DFT results

Compound & Symmetry & Theory & Largest thickness-shear coupling k² [%] & Maximum effective transverse piezoelectric coefficient e$_{31}$,f [C/m²] & Energy-harvesting figure of merit FOM_max [GPa] \\
\hline
triclinic ZnInF$_{4}$ & P1, #1 & r2SCAN meta-GGA & 7.9 & 1.03 & 8.3 \\
WMoSe4 & P-6m2 & r²SCAN+rVV10 and r²SCAN & 0.1 & 0.11 & 0.1 \\
triclinic Sr$_{6}$Bi$_{2}$O$_{11}$ & P1, #1 & r2SCAN meta-GGA & 0.3 & 0.18 & 0.27 \\
tetragonal Ta$_{2}$Rh$_{2}$GaSb & I-42d, #122 & r2SCAN meta-GGA & 0.5 & 0.37 & 0.58 \\
monoclinic Bi$_{14}$O$_{16}$(SeO$_{4}$)$_{5}$ & C2, #5 & r2SCAN meta-GGA & 1.3 & 0.50 & 1.0 \\
Hf2ZrNi4Sb4 & I-42m & r2SCAN meta-GGA & 0.0 & 0.04 & 0.01 \\
rhombohedral BiScCr$_{2}$O$_{6}$ & R3, #146 & r²SCAN+U and HSE06 & 3.8 & 0.95 & 4.3 \\